1. Sn2FeMn3F12 [C2]: PBEsol volume of the unit cell (36 atoms) 530.6 Å³
2. tetragonal lead titanium oxide: SCAN volume of the unit cell 65.58 Å³, number of atoms in the cell 5